Calculated properties

r2SCAN+rVV10 gives ε-GaSe(0001) on an orthorhombic CsO(010) substrate a work of interfacial separation of 0.29 J m-2, a minimum atom–atom distance between film and substrate of 3.11 Å and an interface dipole of 1.28 eV.

r2SCAN predicts that Al2S3 (C2/m) has an electron DOS mass m_de of 2.0 mₑ, a CB effective density of states at 300 K of 7.3e+19 cm⁻³, an energy separation between the two lowest conduction bands of 1.51 eV, an effective mass of holes of 0.85 mₑ, a density of states effective mass of holes of 3.0 mₑ and an effective density of states in the valence band at 300 K of 1.3e+20 cm⁻³.

r2SCAN predicts that NiPd4Ag2 (Cmmm) has a magnetic polarization J of 0.19 T and a spin polarization at the Fermi level of -39 %.

r2SCAN + spin-orbit coupling gives CB electrons in Ba2Ca2P2S (I4/mmm) (remark: The undoped crystal's own electrons and holes change the coefficient by 10 μV/K or more up to 10¹⁸ per cm³ at 900 K, and the second set's often at heavier doping and lower temperature too. Those values hang on the gap, and on giving electrons and holes the same relaxation time. r2SCAN usually makes a gap too narrow. HSE06 gives these bands a gap of 1.13 eV) a maximum PF/τ at 300 K of 3.3 ×10¹⁰ W/(m K² s), a maximum PF/τ at 600 K of 9.0 ×10¹⁰ W/(m K² s) and a maximum PF/τ at 900 K of 15 ×10¹⁰ W/(m K² s).

r2SCAN predicts that Ti2CoRh (P4/mmm) has a Ti 3d partial density of states at the Fermi level per eV per Ti atom of 0.83, a Co 3d partial density of states at the Fermi level per eV per Co atom of 0.23 and a Rh 4d partial density of states at the Fermi level per eV per Rh atom of 0.34.

r2SCAN+U predicts that Bi2CoO6 (P321) has a Bi 6s partial density of states at the Fermi level per eV per Bi atom of 0.33, a Bi 6p partial density of states at the Fermi level per eV per Bi atom of 0.040, a Co 3d partial density of states at the Fermi level per eV per Co atom of 0.38 and an O 2p partial density of states at the Fermi level per eV per O atom of 0.30.

r2SCAN + spin-orbit coupling predicts that free holes in HgF2 (Fm-3m) (remark: The undoped crystal's own electrons and holes change the coefficient by 10 μV/K or more up to 10¹⁸ per cm³ at 900 K, and the second set's often at heavier doping and lower temperature too. Those values hang on the gap, and on giving electrons and holes the same relaxation time. r2SCAN usually makes a gap too narrow. HSE06 gives these bands a gap of 2.48 eV) has a 900 K Seebeck coefficient when doped to 1e+18 carriers per cubic centimeter of 407 μV/K, a 900 K Seebeck coefficient when doped to 1e+19 carriers per cubic centimeter of 628 μV/K, a 900 K Seebeck coefficient when doped to 1e+20 carriers per cubic centimeter of 437 μV/K and a 900 K Seebeck coefficient when doped to 1e+21 carriers per cubic centimeter of 249 μV/K.

r2SCAN predicts that NbCoNi4 (F-43m) has a Re ε_r at 633 nm wavelength of -7.8 and an optical dielectric constant (imaginary part, 633 nm) of 27.